{"compound": "orthorhombic Be₄Po₃Se", "space_group": "Pmn2₁", "method": "HSE06+D3", "formation energy [eV/atom]": -0.28}
{"compound": "trigonal caesium hexahydroperoxostannate (Cs₂SnO₁₂H₆)", "space_group": "P3̄", "method": "r2SCAN+rVV10", "formation energy [eV/atom]": -0.85}
{"compound": "tetragonal Hf₄ZrTiSn₂", "space_group": "I4/mmm", "method": "PET-OMat-S (machine-learned potential)", "formation energy [eV/atom]": -0.26}
{"compound": "orthorhombic HoMnAl", "space_group": "Imma", "method": "r2SCAN", "formation energy [eV/atom]": -0.39}
{"compound": "tetragonal Pd₂PtCu₉", "space_group": "P4/mmm", "method": "r2SCAN", "formation energy [eV/atom]": -0.12}
{"compound": "Ta4ZnC2P", "space_group": "P-6m2", "method": "MACE-MPA-0 (machine-learned potential)", "formation energy [eV/atom]": -0.57}
{"compound": "YAg2Al2", "space_group": "I4/mmm", "method": "r2SCAN", "formation energy [eV/atom]": -0.33}
{"compound": "In4GaN5", "space_group": "R-3m", "method": "vdW-DF", "remark": "doubtful: it includes the strain energy of another functional's geometry", "formation energy [eV/atom]": 0.24}
{"compound": "tetragonal Ca₂ZnGa₃Al₄", "space_group": "P4̄m2", "method": "r2SCAN", "formation energy [eV/atom]": -0.36}
{"compound": "tetragonal BiSeO", "space_group": "I4/mmm", "method": "MACE-MPA-0 (machine-learned potential)", "formation energy [eV/atom]": -0.89}
{"compound": "calcite calcium carbonate", "space_group": "R3̄c", "method": "r2SCAN+D3", "formation energy [eV/atom]": -2.46, "measured": "formation enthalpy = -1206.9 kJ/mol (calcite)"}
{"compound": "monoclinic C₄H₁₆As₂N₂O₈", "space_group": "P2₁/c", "method": "r2SCAN+rVV10", "formation energy [eV/atom]": -0.70}
{"compound": "monoclinic CsBiCuCl₅", "space_group": "C2/c", "method": "r2SCAN+rVV10", "formation energy [eV/atom]": -1.35}
{"compound": "tetragonal VCu₂Zn", "space_group": "P4/mmm", "method": "PBEsol", "formation energy [eV/atom]": 0.00}
{"compound": "cubic BeCd₃Se₄", "space_group": "P4̄3m", "method": "r2SCAN", "formation energy [eV/atom]": -0.77}
{"compound": "monoclinic barium hexachloroplatinate(IV) (BaPtCl₆)", "space_group": "C2/c", "method": "r2SCAN+rVV10", "formation energy [eV/atom]": -1.60, "measured": "BaPtCl6 (phase not stated): formation enthalpy = -286.8 kcal/mol (298 K)"}
{"compound": "triclinic Au₆ZnGa", "space_group": "P1̄", "method": "r2SCAN", "formation energy [eV/atom]": -0.06}
{"compound": "tetragonal ZnMn₄Se₂Te₃", "space_group": "I4̄m2", "method": "MACE-MPA-0 (machine-learned potential)", "formation energy [eV/atom]": -0.33}
{"compound": "hexagonal Ba₃V₂Se₃S₄", "space_group": "P6₃", "method": "r2SCAN+rVV10", "formation energy [eV/atom]": -1.76}
{"compound": "triclinic C₉H₁₄N₂O₂", "space_group": "P1̄", "method": "r2SCAN+rVV10", "formation energy [eV/atom]": -0.30}
{"compound": "rhombohedral Nb₂Co₃Ru", "space_group": "R3̄m", "method": "PET-OMat-S (machine-learned potential)", "formation energy [eV/atom]": -0.13}
{"compound": "La4CuMn3O12", "space_group": "P-1", "method": "r2SCAN+U", "formation energy [eV/atom]": -2.86}
{"compound": "monoclinic Ca₇Sc₁₆TiSe₃₂", "space_group": "C2/m", "method": "HSEsol", "formation energy [eV/atom]": -2.00}
{"compound": "tetragonal Cu₂GeSb₂", "space_group": "I4̄2d", "method": "HSE06", "remark": "doubtful: it includes the strain energy of another functional's geometry", "formation energy [eV/atom]": 0.18}